First-principles data

| Crystal | Space group | Theory | Unit cell volume [Å³] | Number of atoms in the cell |
|---|---|---|---|---|
| orthorhombic Mg2Zn5Ga3 | No. 72 | r2SCAN | 685.6 | 40 |